compound & symmetry & functional & result \\
\hline
Zn$_{2}$In$_{2}$O$_{5}$ & R3m & MACE-MPA-0 (machine-learned potential) & conventional cell volume (hexagonal axes, 27 atoms) 364.4 Å³ \\
LaMgCuGa & F$\bar{4}$3m & r2SCAN meta-GGA & conventional cell volume 342.1 Å³; number of atoms in the cell 16 \\
LiDyP$_{4}$O$_{12}$ & C2/c & r2SCAN meta-GGA & conventional cell volume (Z = 4) 880.6 Å³; volume per atom 12.23 Å³ \\
VSi$_{2}$O$_{6}$ & C2/c & DFT (PBEsol) & conventional cell volume (36 atoms) 409.8 Å³ \\
Li$_{4}$BiScO$_{6}$ & C2 & r2SCAN meta-GGA & conventional cell volume 245.0 Å³; number of formula units Z 2 \\
CsSrBi & P4/nmm & r2SCAN meta-GGA & conventional cell volume 303.5 Å³; number of atoms in the cell 6; volume per atom 50.58 Å³ \\
GeSiO4 & C2221 & SevenNet-l3i5 (machine-learned potential) & conventional cell volume 369.4 Å³; number of formula units Z 4 \\
MgZn$_{2}$O$_{3}$ & P$\bar{4}$m2 & BEEF-vdW & conventional cell volume (Z = 2) 149.9 Å³; volume per atom 12.49 Å³ \\
Sr$_{2}$PtAu & Fm$\bar{3}$m & r2SCAN+rVV10 & conventional cell volume 405.6 Å³; number of atoms in the cell 16 \\
Li$_{2}$YScTe$_{4}$ & P$\bar{1}$ & SevenNet-l3i5 (machine-learned potential) & conventional cell volume (16 atoms) 436.0 Å³ \\
ordered ZnS$_{0.5}$Se$_{0.5}$ & P$\bar{4}$m2 & DFT-LDA & conventional cell volume (4 atoms) 80.53 Å³ \\
In3Al3P2Sb4 & P3m1 & MACE-MPA-0 (machine-learned potential) & conventional cell volume (12 atoms) 353.5 Å³; volume per atom 29.46 Å³ \\
La4As3Se & Pmmm & r2SCAN+rVV10 & conventional cell volume 232.6 Å³; number of atoms in the cell 8 \\
LaYMgHfO$_{6}$ & P2$_{1}$ & r2SCAN meta-GGA & conventional cell volume (Z = 2) 252.6 Å³ \\
SrAuP & Cmc2$_{1}$ & PET-OMat-S (machine-learned potential) & conventional cell volume (12 atoms) 304.6 Å³; volume per atom 25.38 Å³ \\
Cd2TeSe & P-4m2 & DFT (PBE) & conventional cell volume 130.5 Å³; number of formula units Z 1 \\